Calculated properties

Calculations on Zr5P3Te4 (P-3m1) with r2SCAN+rVV10 yield a mean atomic volume of 24 Å³/atom.
With GGA-PBE, we obtain for Hf4Ta2V7Mo5 (C2/m) a mean atomic volume of 17 Å³/atom.
Calculations on ordered Ta0.25Nb0.75Bi (Pmm2) (under 1.5 GPa) with GGA-PBE yield a mean atomic volume of 23 Å³/atom.
Calculations on hexagonal Li3P (P63/mmc) with GGA-PBEsol yield a lowest zone-center optical phonon frequency (negative if imaginary) of 128.6 cm-1, an average lattice thermal conductivity at 300 K of 3.219 W/mK, a lattice thermal conductivity perpendicular to the c axis at 300 K of 3.279 W/mK, a phonon thermal conductivity along the c-axis at 300 K of 3.100 W/mK and an average lattice thermal conductivity of the isotopically pure crystal at 300 K of 3.239 W/mK.
With GGA-PBEsol, we obtain for Au2S (Pn-3m) (under biaxial strain of +1% in the (001) plane) a calculated lowest direct bandgap of 1.790 eV.
With r2SCAN0, we obtain for K3YCl6 (Fm-3m) a calculated minimum direct band gap of 7.03 eV, a density of 2.05 g/cc and an E_hull (compound itself excluded from the hull) of 86 meV/atom.
With r2SCAN meta-GGA, we obtain for LaYCoN3 (Imm2) a formation energy of -1.1 eV/atom.
Calculations on Sc2IrIn8 (P4/mmm) with r2SCAN meta-GGA yield a mean atomic volume of 22 Å³/atom.
With r2SCAN+rVV10, we obtain for Ba2NbN3 (Cmc2_1) a net magnetic moment μ of 0.0 Bohr magnetons per atom.
Calculations on LiAuS2 (P4_2/mmc) with r2SCAN meta-GGA yield a mean atomic volume of 20 Å³/atom.
Calculations on PbBi2TeS3 (R-3m) with HSE06 hybrid DFT yield a calculated VBM–CBM gap of 0.0 eV.
Calculations on a Cd atom occupying an Al lattice site (Cd_Al) (site 2 of 2) in ordered Ga0.25Al0.75As (P-3m1) (sublattice concentration 1/12) with PBE+D3 yield a density of states within about 0.4 eV of the Fermi energy of 0.338 states/eV per atom.